DFT results

Formula; Symmetry; Functional; Work function φ [eV]
(001)-oriented tetragonal PdRe3Ta4 surface; P4/mmm; DFT (r2SCAN); 4.07